{"formula": "Li2RaSiSe4", "sg": "I-42m, tetragonal", "xc": "DFT-r2SCAN", "mean electron effective mass [electron masses]": 0.42}